DFT results

Within r2SCAN+U, double perovskite La2CoPtO6 is found to have a rms displacement along one axis at 0 K (La) of 0.034 Å, a rms displacement along one axis at 0 K (Co) of 0.039 Å, a rms displacement along one axis at 0 K (Pt) of 0.026 Å and a rms displacement along one axis at 0 K (O) of 0.057 Å.